* ordered Ta0.75Nb0.25CoGe (No. 215), uniaxial strain ε = +0.5% along [110]: HSE06 crystal density 10.71 g/cm^3, average distance from each atom to its closest neighbor 2.441 angstrom, smallest first-neighbour distance of tantalum 2.442 angstrom, largest Ta–ligand distance in the first coordination shell 2.451 angstrom, strain averaged over the two transverse directions -0.130 %
* RbMgVBr6 (C2): HSE06 maximum absolute site-projected moment within V spheres 1.84 μ_B
* W3Ta2Nb (No. 123): PET-MAD-S 1.6 (machine-learned potential) (remark: without LO-TO splitting) highest phonon wavenumber at q = 0 (without LO–TO splitting) 205 cm^-1
* In3Zn4Ba2Ge (No. 115): r2SCAN interband contribution to ε_2 at 0.5 eV 79, interband contribution to ε_2 at 0.75 eV 36, interband contribution to ε_2 at 1 eV 24, interband contribution to ε_2 at 1.25 eV 22, interband contribution to ε_2 at 1.5 eV 18, interband contribution to ε_2 at 2 eV 17
* CdPdTi6 (No. 200): PBEsol frequency of the lowest Γ-point optical mode (negative values denote imaginary frequencies) 123.1 cm^-1, λ_ep 0.548, electron mean free path at 300 K 2.216 nm
* TlScC2O6 (No. 15): r2SCAN electric field gradient V_zz at Tl 8.62 ×10²¹ V/m², Tl-site field-gradient asymmetry parameter 0.06, electric field gradient V_zz at Sc -1.53 ×10²¹ V/m², Sc-site field-gradient asymmetry parameter 0.37, Sc quadrupolar coupling magnitude 8.16 MHz, highest pure quadrupole resonance frequency of scandium 1.72 MHz
* Al6C5 (No. 164): r2SCAN crystal density 2.99 g/cm^3, formation energy ΔE_cp relative to the most competing phases 191 meV/atom, cohesive energy 5.44 eV atom⁻¹
* C18H10CrO5 (P-1): HSE06 computed smallest direct band-gap energy E_g,dir 2.89 eV, computed band gap including spin-orbit coupling 2.85 eV
* B2 InTm: r2SCAN unscreened Drude ħω_p 4.60 eV, lowest plasmon energy 12.90 eV, interband transition threshold 0.36 eV, plasmonic figure of merit −ε′/ε″ at 633 nm 0.16, solar absorptance at zero transmittance 38 %, visible light transmittance of a 10 nm film 17 %
* Ti5SiSb3 (P63/mcm): r2SCAN Drude plasma frequency 2.10 eV, rms Fermi velocity ⟨v_F²⟩^(1/2) 2.38 ×10⁵ m/s, ρ_0λ product 29.3 ×10⁻¹⁶ Ω m², lowest plasma frequency ω_p 1.83 eV, plasma frequency along the direction where it is highest 2.57 eV, resistivity scaling figure of merit ρλ for the best axis 21.0 ×10⁻¹⁶ Ω m²
* GaSc4SeS2 (No. 10): HSE12s N(E) within ~0.2 eV of E_F 0.332 states/eV per atom
* eitelite Na2MgC2O6: HSE06 computed VBM–CBM gap 6.58 eV
* CrZnSF5 (No. 1): r2SCAN+U and HSE06 k²_max (thickness-shear mode) 3.1 %, max. e31,f (clamped film) 0.30 C m⁻², maximum energy harvesting figure of merit 1.7 GPa
* ZrSiTe (No. 129), two-dimensional structure, thickness of 2 layers: SevenNet-l3i5+D3(BJ) (machine-learned potential) energy of cleavage 0.90 J/m²
* CrSnSbO6 (P-31c): r2SCAN+U per-atom electron population of the occupied Sb(5s) states 0.7, occupied Sb 5s band center relative to the valence band maximum -8.79 eV, per-atom electron population of the occupied Sb(5p) states 1.0, occupied Sb 5p band center relative to the valence band maximum -5.56 eV, per-atom electron population of the occupied O(2p) states 5.0, occupied O 2p band center relative to the valence band maximum -3.46 eV
* α-Al2SrO4: r2SCAN thermal expansion contribution to the band gap temperature coefficient at 300 K -0.14 meV/K, ΔE_g from zero-point lattice expansion -47 meV, thermal expansion (TE) correction to the static-lattice bandgap at 300 K -74 meV
* Ag3Y2 (No. 139): r2SCAN minimum Ag–Ag interatomic distance 2.96 angstrom, Y–Ag nearest-neighbor distance 3.06 angstrom
* RuNiLa (No. 74): r2SCAN magnetic moment 0.05 μ_B/atom
* PbZrSr2O6 (No. 51): HSE06 crystal density 6.674 g/cm^3, average distance from each atom to its closest neighbor 2.176 angstrom, unit-cell edge length a 8.230 angstrom, unit cell dimension b 5.862 angstrom, lattice parameter c 5.875 angstrom
* ZnAl2SiN4 (P21), (100) surface: r2SCAN surface energy per unit area 2.24 J/m²
* Ag4Sr3Ge4 (No. 71): r2SCAN stiffness coefficient c44 32.4 GPa, stiffness coefficient c55 24.0 GPa, stiffness coefficient c66 25.9 GPa
* Ta3MoNi2B4 (Amm2): r2SCAN crystal density 12.18 g/cm^3, formation energy ΔE_cp relative to the most competing phases 82 meV/atom, cohesive energy 6.98 eV atom⁻¹, density of states at the Fermi level 0.42 per eV per atom
* AlInPt (No. 62): r2SCAN interband contribution to ε_2 at 0.5 eV 92, interband contribution to ε_2 at 0.75 eV 64, interband contribution to ε_2 at 1 eV 43, interband contribution to ε_2 at 1.25 eV 30, interband contribution to ε_2 at 1.5 eV 21, interband contribution to ε_2 at 2 eV 16
* ordered TiGe0.5Si1.5 (No. 20): r2SCAN vibrational free energy at 50 K 47 meV/atom, vibrational free energy at 100 K 46 meV/atom, vibrational free energy at 200 K 36 meV/atom, vibrational free energy at 298 K 17 meV/atom, vibrational free energy at 600 K -83 meV/atom, vibrational free energy at 1000 K -273 meV/atom
* UCs2OI5 (No. 107): r2SCAN+U magnetic moment 0.00 μ_B/atom
* YO2 (No. 12), (010) slab, 3.7 Å thick film: vdW-DF2 E_vac − E_CBM 2.63 eV
* Al2Pd8Ta (No. 12): r2SCAN Ta 5d PDOS at E_F (states/eV/Ta atom) 1.02, Pd 4d PDOS at E_F (states/eV/Pd atom) 0.26, Al 3p PDOS at E_F (states/eV/Al atom) 0.39
* MgNb2O4 (Pnnm), gap: G0W0, wavelength: 1550, thickness: 500: an independent-particle absorption spectrum (r2SCAN, shifted to G0W0's gap) computed optical absorption edge minus bandgap 0.10 eV, index of refraction n for 1550 nm light 2.81, double refraction for 1550 nm light 1.006
* MgRuRhSi (F-43m): r2SCAN per-atom electron population of the occupied Ru(4d) states 7.8, occupied Ru 4d band centre relative to E_F -2.14 eV, per-atom electron population of the occupied Rh(4d) states 8.6, occupied Rh 4d band centre relative to E_F -2.78 eV, per-atom electron population of the occupied Si(3p) states 2.9, occupied Si 3p band centre relative to E_F -4.31 eV
* Ga2MgLa6 (No. 71): r2SCAN N(E_F) 1.10 per eV per atom
* GaN covered by a-Zn0.6Ba0.4O: r2SCAN with hybrid band edges (remark: a learned potential made the glass) hole tunneling barrier 0.292 eV
* ordered Mg0.75Hg0.25Te (No. 215): r2SCAN mean electronic dielectric constant ε_∞ 6.303, orientationally averaged refractive index in the long-wavelength limit 2.510, birefringence n_∥ − n_⊥ relative to the optic axis 0.000